{"formula": "NbNiP₂", "sg": "P6₃/mmc", "xc": "r2SCAN", "unscreened free-carrier plasma energy ħω_p [eV]": 4.51, "smallest principal Drude plasma energy ħω_p [eV]": 3.57, "lowest plasmon frequency [eV]": 21.16, "solar absorptivity of the opaque material [%]": 49, "fraction of daylight transmitted by a 10-nm-thick film [%]": 26, "hyperbolic bandwidth [eV]": 0.00}
{"formula": "Y₂Sc₃S₇", "sg": "C2/m", "xc": "r2SCAN", "unscreened free-carrier plasma energy ħω_p [eV]": 2.08, "smallest principal Drude plasma energy ħω_p [eV]": 0.75, "lowest plasmon frequency [eV]": 1.15, "threshold photon energy ħω_ib for interband absorption [eV]": 0.90, "width of the transparency window above the plasmon [eV]": 0.00, "solar absorptivity of the opaque material [%]": 75}
{"formula": "Ag₇Au₅", "sg": "C2/m", "xc": "r2SCAN", "unscreened free-carrier plasma energy ħω_p [eV]": 7.65, "smallest principal Drude plasma energy ħω_p [eV]": 7.42, "plasmonic FOM (−Re ε/Im ε) at 633 nm": 6.3, "solar absorptivity of the opaque material [%]": 15, "fraction of daylight transmitted by a 10-nm-thick film [%]": 59, "hyperbolic bandwidth [eV]": 0.00}
{"formula": "Ca₈Pt₂Au₃", "sg": "Cmmm", "xc": "r2SCAN", "unscreened free-carrier plasma energy ħω_p [eV]": 2.64, "lowest plasmon frequency [eV]": 10.48, "plasmonic FOM (−Re ε/Im ε) at 633 nm": 1.1, "solar absorptivity of the opaque material [%]": 36, "fraction of daylight transmitted by a 10-nm-thick film [%]": 49, "hyperbolic bandwidth [eV]": 0.00}
{"formula": "Ca₂Ir₂In₃", "sg": "C2/m", "xc": "r2SCAN", "unscreened free-carrier plasma energy ħω_p [eV]": 3.68, "smallest principal Drude plasma energy ħω_p [eV]": 2.64, "lowest plasmon frequency [eV]": 12.42, "plasmonic FOM (−Re ε/Im ε) at 633 nm": 0.21, "solar absorptivity of the opaque material [%]": 44, "fraction of daylight transmitted by a 10-nm-thick film [%]": 36}
{"formula": "LaNiIrGe₂", "sg": "I4̄m2", "xc": "r2SCAN", "unscreened free-carrier plasma energy ħω_p [eV]": 4.02, "smallest principal Drude plasma energy ħω_p [eV]": 3.37, "lowest plasmon frequency [eV]": 14.69, "solar absorptivity of the opaque material [%]": 48, "fraction of daylight transmitted by a 10-nm-thick film [%]": 29, "hyperbolic bandwidth [eV]": 0.00}
{"formula": "ScCu₈In₃", "sg": "R3m", "xc": "r2SCAN", "unscreened free-carrier plasma energy ħω_p [eV]": 3.89, "smallest principal Drude plasma energy ħω_p [eV]": 3.61, "lowest plasmon frequency [eV]": 12.94, "plasmonic FOM (−Re ε/Im ε) at 633 nm": 0.54, "solar absorptivity of the opaque material [%]": 32, "fraction of daylight transmitted by a 10-nm-thick film [%]": 20}
{"formula": "NiAs-type CrTe", "sg": "P63/mmc", "xc": "r2SCAN", "unscreened free-carrier plasma energy ħω_p [eV]": 3.10, "smallest principal Drude plasma energy ħω_p [eV]": 2.62, "lowest plasmon frequency [eV]": 18.28, "solar absorptivity of the opaque material [%]": 56, "fraction of daylight transmitted by a 10-nm-thick film [%]": 67, "hyperbolic bandwidth [eV]": 0.00}